Computed values

Rb<sub>3</sub>ZnSbSe (space group R3m, rhombohedral) by DFT-r2SCAN => total magnetic moment 0.00 μB/formula unit
PdTa2Se6 (space group C2/m) by r2SCAN+rVV10 => total magnetic moment 0.00 μB/formula unit
Li<sub>5</sub>AlS<sub>4</sub> (space group Pmmn, orthorhombic) by DFT-r2SCAN => total magnetic moment 0.00 μB/formula unit
Fe<sub>2</sub>Co (space group C2/m, monoclinic) by DFT-HSE06 => total magnetic moment 7.85 μB/formula unit
CrHfSnO6 (space group P-31c) by r2SCAN+U => total magnetic moment 2.00 μB/formula unit
delafossite CuCoO<sub>2</sub> (space group R-3m, rhombohedral) by DFT-PBE => total magnetic moment 0.00 μB/formula unit
Pd<sub>2</sub>CuAl<sub>3</sub> (space group P-3m1, trigonal) by DFT-r2SCAN => total magnetic moment 0.00 μB/formula unit
Cs<sub>3</sub>CoO<sub>3</sub>(O<sub>2</sub>) (space group C2/m, monoclinic) by r2SCAN+U => total magnetic moment 0.00 μB/formula unit